First-principles data

crystal & symmetry & case & functional & remark & calculated VBM–CBM gap [eV] \\
\hline
C$_5$H$_7$N$_{11}$O$_6$ & P$\bar{1}$ & at 3 GPa & HSE06+D3(BJ) & doubtful: the cell isn't fully relaxed & 3.0 \\